DFT results

Calculations on LaRhP [I41md] (-1.6% uniaxial strain along [110]) with r²SCAN (remark: without LO-TO splitting) yield a highest Γ-point phonon frequency of 319 cm⁻¹.

Calculations on CdZn3S3Se [R3m, No. 160] (under +4.5% shear between [0001] and [11-20]) with r²SCAN (remark: without LO-TO splitting) yield a highest Γ-point phonon frequency of 338 cm⁻¹.

With r²SCAN, we obtain for La(BF4)3 [P63/m] (remark: without LO-TO splitting) a highest Γ-point phonon frequency of 1328 cm⁻¹.

With r2SCAN+rVV10, we obtain for PbY2Si2Se8 [Cc, No. 9] (remark: without LO-TO splitting) a highest Γ-point phonon frequency of 449 cm⁻¹.

Calculations on Sr2PtN2 [I4/mmm, No. 139] with r²SCAN (remark: without LO-TO splitting) yield a highest Γ-point phonon frequency of 743 cm⁻¹.

With PBEsol+D3, we obtain for CdCl2-type MgCl2 (under +5.4% shear between [1-100] and [11-20]) (remark: without LO-TO splitting) a highest Γ-point phonon frequency of 363 cm⁻¹.

With r²SCAN, we obtain for Sc2Co2MnCuGe4 [C222, No. 21] (remark: without LO-TO splitting) a highest Γ-point phonon frequency of 321 cm⁻¹.

With SevenNet-l3i5 (machine-learned potential), we obtain for La4CuAg2Ga [R-3m, No. 166] (remark: without LO-TO splitting) a highest Γ-point phonon frequency of 93 cm⁻¹.

Calculations on Ta4Nb4MnFe [Cmmm] (+1.6% uniaxial strain along [010]) with MACE-MPA-0 (machine-learned potential) (remark: without LO-TO splitting) yield a highest Γ-point phonon frequency of 244 cm⁻¹.

Calculations on Nb2Sn [Cmmm] (on the lattice of Hf2Sn) with r²SCAN (remark: without LO-TO splitting) yield a highest Γ-point phonon frequency of 192 cm⁻¹.

With PBEsol, we obtain for Ba3FeBi2O9 [P-3m1, No. 164] (at a pressure of 1.5 GPa) (remark: without LO-TO splitting) a highest Γ-point phonon frequency of 541 cm⁻¹.

With rev-vdW-DF2, we obtain for BSe [R-3m, No. 166] (remark: without LO-TO splitting) a highest Γ-point phonon frequency of 1028 cm⁻¹.